compound  space group  system  method  remark  result
zinc-blende indium phosphide  F-43m  defect pair of Zn at the In position and a P-site vacancy (Zn_In–V_P)  hybrid DFT (HSE06)  -  net magnetic moment of the defect with charge +2 0 μB; net magnetic moment of the defect with charge 0 0 μB
HfZrO4  Pc  Al on Zr's site next to La on Zr's site, an ordered alloy  hybrid DFT (HSE06)  the host may rearrange around Al_Zr–La_Zr(0)  net magnetic moment of the defect with charge 0 0 μB
monoclinic zirconia  P21/c  Ba at the Zr position (Ba_Zr)  hybrid DFT (HSE06)  the host may rearrange around Ba_Zr(+1); a lower state of Ba_Zr(+1) may be missing  net magnetic moment of the defect with charge +1 1 μB
anatase TiO2  I41/amd  Y on Ti's site next to Y on Ti's site  hybrid DFT (HSE06)  the host may rearrange around Y_Ti–Y_Ti(+2)  net magnetic moment of the defect with charge +2 2 μB
monoclinic hafnium oxide  -  defect pair of Nb at the Hf position and N at an interstitial site (Nb_Hf–N_i)  hybrid DFT (HSE06)  Nb_Hf–N_i(-3) can rearrange into a lower defect; Nb_Hf–N_i can rearrange into a lower defect  net magnetic moment of the defect with charge -3 1 μB
IGZO  P2/m  defect pair of Mg at the Zn position and N at the O position (Mg_Zn–N_O), ordered alloy  hybrid DFT (HSE06)  Mg_Zn–N_O(+5) has rearranged away from the named sites; Mg_Zn–N_O(+5) may not be converged  net magnetic moment of the defect with charge +5 0 μB
wurtzite aluminum nitride  P63mc  defect pair of Zr at the Al position and H at an interstitial site (Zr_Al–H_i)  hybrid DFT (HSE06)  -  net magnetic moment of the defect with charge +2 0 μB; net magnetic moment of the defect with charge 0 0 μB; net magnetic moment of the defect with charge -1 1 μB
Si2N2O  Cmc21  interstitial H next to interstitial H  hybrid DFT (HSE06)  -  net magnetic moment of the defect with charge +2 0 μB; net magnetic moment of the defect with charge 0 0 μB
hafnium silicate  I41/amd  defect pair of antisite Si on the Hf sublattice and H at an interstitial site (Si_Hf–H_i)  hybrid DFT (HSE06)  -  net magnetic moment of the defect with charge +2 1 μB; net magnetic moment of the defect with charge +1 0 μB; net magnetic moment of the defect with charge -1 0 μB
beta-silicon nitride  P63/m  defect pair of C at the N position and H at an interstitial site (C_N–H_i)  hybrid DFT (HSE06)  -  net magnetic moment of the defect with charge +2 0 μB; net magnetic moment of the defect with charge 0 0 μB; net magnetic moment of the defect with charge -2 0 μB
bixbyite indium oxide  Ia-3  defect pair of N at the O position and an O-site vacancy (N_O–V_O)  hybrid DFT (HSE06)  the host may rearrange around N_O–v_O(+6); N_O–v_O(+6) may not be converged  net magnetic moment of the defect with charge +6 1 μB
wurtzite gallium nitride  -  defect pair of Cd at the Ga position and Mg at the Ga position (Cd_Ga–Mg_Ga)  hybrid DFT (HSE06)  -  net magnetic moment of the defect with charge 0 2 μB; net magnetic moment of the defect with charge -1 1 μB; net magnetic moment of the defect with charge -2 0 μB
silicon-I  -  substitutional Pd impurity (Pd_Si)  hybrid DFT (HSE06)  another spin is within 0.1 eV  net magnetic moment of the defect with charge 0 0 μB; net magnetic moment of the defect with charge -1 3 μB
zinc-blende ZnTe  -  defect pair of Al at the Zn position and Cl at the Te position (Al_Zn–Cl_Te)  hybrid DFT (HSE06)  Al_Zn–Cl_Te can rearrange into a lower defect  net magnetic moment of the defect with charge +2 0 μB
h-BN  P63/mmc  B on N's site next to a vacancy of N  hybrid DFT (HSE06)  -  net magnetic moment of the defect with charge +1 0 μB; net magnetic moment of the defect with charge 0 1 μB
B4 zinc oxide  -  defect pair of Cu at the Zn position and Si at the Zn position (Cu_Zn–Si_Zn)  hybrid DFT (HSE06)  -  net magnetic moment of the defect with charge +2 1 μB; net magnetic moment of the defect with charge +1 0 μB